DFT results

EuN7RaSi4 (P63mc), 151Eu Mössbauer spectrum
functional: r2SCAN meta-GGA
isomer shift against EuF3 (Eu): 2.6 mm/s

EuHgSn (P63mc), 151Eu Mössbauer spectrum
functional: r2SCAN meta-GGA
isomer shift against EuF3 (Eu): -10.8 mm/s
quadrupole coupling (Eu): 1.47 mm/s
field gradient Vzz (Eu): 1.17 ×10²¹ V/m²
field gradient's asymmetry (Eu): 0.00

BrCl2CsEu (P4/mbm), 151Eu Mössbauer spectrum
functional: r2SCAN+rVV10
isomer shift against EuF3 (Eu): -13.5 mm/s
quadrupole coupling (Eu): 8.92 mm/s
field gradient Vzz (Eu): 7.10 ×10²¹ V/m²
field gradient's asymmetry (Eu): 0.00

EuGe2O7Th (C2), 151Eu Mössbauer spectrum
functional: r2SCAN meta-GGA
isomer shift against EuF3 (Eu): -13.1 mm/s
quadrupole coupling (Eu): 24.52 mm/s
field gradient Vzz (Eu): 19.5 ×10²¹ V/m²
field gradient's asymmetry (Eu): 0.65

As2CdEuMg (P3m1), 151Eu Mössbauer spectrum
functional: r2SCAN meta-GGA
isomer shift against EuF3 (Eu): -11.6 mm/s
quadrupole coupling (Eu): 0.27 mm/s
field gradient Vzz (Eu): 0.22 ×10²¹ V/m²
field gradient's asymmetry (Eu): 0.00

EuPdSi3 (I4mm), 151Eu Mössbauer spectrum
functional: r2SCAN meta-GGA
isomer shift against EuF3 (Eu): -9.2 mm/s
quadrupole coupling (Eu): 3.72 mm/s
field gradient Vzz (Eu): 2.96 ×10²¹ V/m²
field gradient's asymmetry (Eu): 0.08

CeEu2Si4 (Immm), 151Eu Mössbauer spectrum
functional: r2SCAN meta-GGA
isomer shift against EuF3 (Eu): -7.3 mm/s
quadrupole coupling (Eu): -2.58 mm/s
field gradient Vzz (Eu): -2.05 ×10²¹ V/m²
field gradient's asymmetry (Eu): 0.42